Computed values

Formula & Space group & Case & Method & Calculated band gap [eV] \\
\hline
CuGa3As2Se2 & P-4m2 & on the lattice of CuAl3As2Se2 & N12-SX & 1.04 \\